Simulation summary

We ran DFT (r2SCAN) on LaY5Al6 in Immm and found that its elastic tensor component C44 is 64.8 GPa and its elastic tensor component C66 is 64.5 GPa.

We ran strained cells' stresses (r2SCAN+rVV10) on PbSb₂Te₄ in No. 166 (temperature: 600, carriers: holes, doping: 19) and found that its longitudinal modulus M passed to AMSET is 62 GPa.

We ran r2SCAN+rVV10 on Ba₂SbSe₆U in No. 14 and found that its volume is 30 Å³/atom.

When P63/mmc NiAs(10-11) on Pnnm InS(100) is calculated with r2SCAN+rVV10, the shortest distance across the interface is 2.18 Å.

When non-crystalline Ta–Ti–O (17.1 at.% Ta, 13.4 at.% Ti and 69.5 at.% O) is calculated with r2SCAN+rVV10 (remark: a learned potential made the glass), the density is 6.27 g/cc.

We ran DFT (r2SCAN) on Eu₂O₇RhSb in No. 74 and found that its formation energy per atom is -2.3 eV atom⁻¹.

We ran DFT (r2SCAN) on NiZnGa₄ intermetallic in No. 140 and found that its nickel 3d density of states at the Fermi energy per eV per nickel atom is 0.32, its zinc 3d density of states at the Fermi energy per eV per zinc atom is 0.018, its gallium 4s density of states at the Fermi energy per eV per gallium atom is 0.081 and its gallium 4p density of states at the Fermi energy per eV per gallium atom is 0.27.

We ran DFT (r2SCAN) on W2O3(PO4)2 in Pnma and found that its bulk modulus K is 48 GPa.

We ran DFT (r2SCAN) on Hf₆Li₂MgN₁₂Zr₃ in No. 164 and found that its plasma energy (minimum over polarisation directions) is 4.78 eV, its middle principal plasma frequency normalised by the highest is 1, its total solar absorptance of a smooth, flat surface is 42 %, its daylight transmittance at a film thickness of 10 nm is 88 %, its Q_LSP (−ε′/ε″) at 633 nm is 0.64 and its reflectance R at λ = 633 nm is 35 %.

We ran DFT (r2SCAN) on FeIrAl2 in P4/mmm and found that its volume is 13 Å³/atom.

When mobile electrons in HO₅Rb₅Si in No. 12 is calculated with r2SCAN + SOC, the S (300 K, doping 1e+18 cm⁻³) is -396 μV/K, the S (300 K, doping 1e+19 cm⁻³) is -206 μV/K and the S (300 K, doping 1e+20 cm⁻³) is -66 μV/K.

We ran r2SCAN+U on LiGaCr4O8 in F-43m and found that its max. atomic-sphere spin moment m_s is 2.39 μ_B and its stabilization energy of the best altermagnetic state over the best competing magnetic state is -1.8 meV per magnetic atom.

We ran r2SCAN+rVV10 on PtTe2S6 in C2/m and found that its rigidity modulus is 10.4 GPa, its Young modulus is 27.5 GPa, its Poisson's ratio ν is 0.33, its density is 4.96 g/cc, its K is 20.1 GPa and its Ranganathan–Ostoja-Starzewski anisotropy index is 5.3.

We ran DFT (r2SCAN) on Pd3Ag2 in R-3m and found that its average QTAIM charge of Pd is -0.05 e and its average QTAIM charge of Ag is 0.07 e.

We ran optB88-vdW on L12 CrPt₃ and found that its spin moment per Cr atom is 2.77 μ_B and its spin moment per Pt atom is 0.05 μ_B. In the lab, CrPt3 (Pm-3m) shows an ordered moment of 2.22 μB (for Cr, 300 K, ordered alloy) and an ordered moment of 0.27 μB (Cu3Au (L1_2) type, for Pt, 298 K, antiparallel to Cr moment, neutron diffraction).

We ran HSE06 + SOC on mobile electrons in SnI₂ (tin iodide) in No. 12 and found that its (PF/τ)_max (300 K) is 8.8 ×10¹⁰ W/(m K² s), its (PF/τ)_max (600 K) is 17 ×10¹⁰ W/(m K² s) and its (PF/τ)_max (900 K) is 23 ×10¹⁰ W/(m K² s).

When YCo₂RuC (yttrium cobalt ruthenium carbide) in No. 123 is calculated with DFT (r2SCAN), the net magnetic moment μ is 0.0 μB/atom.

When Sr₂NiIr₂ intermetallic in No. 71 is calculated with DFT (r2SCAN) (remark: metallic, and in good metals electrons carry most of the heat), the Pugh ratio (K/G) is 2.35, the P-wave velocity V_P is 3.97 km/s, the transverse wave speed c_T is 2.07 km/s, the mean sound speed is 2.31 km/s, the Debye temperature T_D is 246 K and the minimum lattice thermal conductivity κ_min is 0.58 W/m·K.

When ordered Cd₀.₅Zn₀.₅S in No. 156 (+2% equibiaxial strain in (0001)) is calculated with DFT (PBEsol), the volume is 22 Å³/atom.

We ran DFT (r2SCAN) on Lu2TaBiO8 in C2 and found that its average distance from the Ta site to its 6 nearest neighbors is 2.084 Å.

When ordered MgSiP₀.₅Sb₀.₅As in No. 5 (-3% equibiaxial strain in (001)) is calculated with DFT (PBEsol), the lowest optical-branch frequency at the BZ center (negative for an imaginary mode) is 57.44 cm⁻¹.

When HfCl₄ (hafnium chloride) in No. 15 is calculated with r2SCAN+rVV10, the average QTAIM charge of Hf is 2.45 e and the average QTAIM charge of Cl is -0.61 e.

When ordered Cd₀.₂Hg₀.₆Zn₀.₂Se in No. 160 is calculated with SCAN (remark: doubtful: it includes the strain energy of another functional's geometry), the formation energy per atom is -0.4 eV atom⁻¹.

We ran DFT (r2SCAN) on Sr2ZnPN in P21/m and found that its elastic tensor component C44 is 35.3 GPa, its elastic tensor component C55 is 32.4 GPa, its elastic tensor component C66 is 36.8 GPa, its elastic tensor component C15 is 3.5 GPa, its elastic tensor component C25 is 1.4 GPa and its elastic tensor component C35 is 8.9 GPa.

We ran PET-OMat-S (machine-learned potential) on the (010) surface of Y2SSe2 in Immm (5.6 Å film) and found that its γ_surf is 0.3 J/m2.

When the (0 1 0) surface plane of ZrTi₂N (zirconium titanium nitride) in No. 65 (top layer Ti, then ZrN) is calculated with DFT (r2SCAN), the workfunction is 3.5 eV.

We ran r2SCAN+U on Na₄Li₂Co₂O₅ (sodium lithium cobalt oxide) in No. 136 and found that its formation energy per atom is -1.4 eV atom⁻¹.

We ran DFT (r2SCAN) on the (0 1 0) surface plane of CaPtGe₂ (calcium platinum germanide) in No. 63 (top layer a half-occupied layer of Ca, then Ge) and found that its γ_surf is 1.0 J/m2.

When Rb₃Mg₂Br₇ (rubidium magnesium bromide) in No. 65 is calculated with r2SCAN+rVV10, the electron effective mass m_n* (density of states) is 0.41 m0, the N_c at 300 K is 6.7e+18 cm^-3, the energy difference between the first and second conduction bands is 0.68 eV, the hole eff. mass is 2.2 m0, the hole density-of-states effective mass is 6.6 m0 and the effective density of states for holes at T = 300 K is 4.2e+20 cm^-3.

When BaPBiO6 in P312 is calculated with DFT (PBEsol), the calculated energy gap is 1.5 eV.

We ran DFT (r2SCAN) on Eu(OH)I in C2/m and found that its rms displacement u_rms of Eu along [100] at T = 298 K is 0.151 Å, its rms vibrational amplitude of Eu in the b direction at 298 K is 0.120 Å, its 298 K rms displacement ⟨u_c²⟩^(1/2) of europium atoms is 0.138 Å, its rms displacement u_rms of O along [100] at T = 298 K is 0.136 Å, its rms vibrational amplitude of O in the b direction at 298 K is 0.123 Å and its 298 K rms displacement ⟨u_c²⟩^(1/2) of oxygen atoms is 0.156 Å.

When the (100) surface of NiPt3 in P4/mmm (ending in 2 Pt over NiPt) is calculated with DFT (r2SCAN), the workfunction is 5.1 eV.